Computed values

Q: What does PET-OMat-S (machine-learned potential) give for Hf3Sn4GeN8 (Pm, no. 6)?
A: The unit cell volume (Z = 1) is 265.9 Å³.

Q: What does r2SCAN meta-GGA give for B2 InPd?
A: The unit cell volume is 34.99 Å³ and the number of atoms in the cell is 2.

Task: estimate the r2SCAN meta-GGA result for CaMgS2 (R-3m).
Answer: unit cell volume (hexagonal axes) 242.2 Å³ and number of atoms in the cell 12

Q: What does DFT (PBEsol) give for Zn6CaGe2 (P4/mmm, no. 123)?
A: The unit cell volume (Z = 1) is 149.6 Å³ and the volume per atom is 16.63 Å³.

Q: What does r2SCAN meta-GGA give for BaSeF6 (R-3m, no. 166)?
A: The unit cell volume (hexagonal axes, Z = 3) is 356.9 Å³.

Task: estimate the r2SCAN meta-GGA result for AlPu2Si2 (P4/mbm, no. 127).
Answer: unit cell volume 204.3 Å³, number of formula units Z 2 and volume per atom 20.43 Å³

Q: What does r²SCAN-L give for Cr8Ta3Zr (P-4m2, no. 115)?
A: The unit cell volume (12 atoms) is 167.2 Å³.

Task: estimate the r2SCAN meta-GGA result for HfZr2N3 (R-3m).
Answer: unit cell volume (hexagonal axes, 18 atoms) 214.4 Å³ and volume per atom 11.91 Å³

Task: estimate the r2SCAN meta-GGA result for Pd9Zr2Ca (P4/mmm, no. 123).
Answer: unit cell volume 196.3 Å³ and number of formula units Z 1

Q: What does r2SCAN meta-GGA give for BeCaSi (P63/mmc, no. 194)?
A: The unit cell volume (6 atoms) is 114.0 Å³ and the volume per atom is 19.00 Å³.

Task: estimate the r2SCAN meta-GGA result for Al6ThSmLa (P6mm, no. 183).
Answer: unit cell volume 216.4 Å³ and number of atoms in the cell 9

Task: estimate the PET-OMat-S (machine-learned potential) result for Co4V3Ge4 (Immm, no. 71).
Answer: unit cell volume 291.7 Å³, number of atoms in the cell 22 and volume per atom 13.26 Å³